First-principles data

According to PBEsol+SOC, tetragonal Y4Co4InGa (space group P4/m) (remark: doubtful; another spin order may be lower) has a magnetic moment per formula unit of 1.42 μB. At the DFT (LDA) level, MnRh2 (space group C2/m) (remark: not the ground state) shows a magnetic moment per formula unit of 2.74 μB. According to DFT-HSE06, rhombohedral Ba2B3S6I (space group R32) has a total spin moment of 0.00 μB/formula unit. According to DFT-r2SCAN, monoclinic SrCaCrNbO6 (space group Pc) has a magnetic moment per formula unit of 0.00 μB. At the r2SCAN+U level, triclinic CuV6O15 (space group P1) shows a magnetic moment of 1.00 μB/formula unit. According to DFT-r2SCAN, ZnNi2TeO6 (space group R3) has a total spin moment per formula unit of 0.00 μB. According to DFT-r2SCAN, cubic LaCuO2 (space group Pa-3) has a magnetic moment per formula unit of 0.00 μB. At the DFT-PBEsol level, tetragonal Nb4CoSi (space group P4/mcc) shows a total magnetic moment of 0.00 μB per formula unit.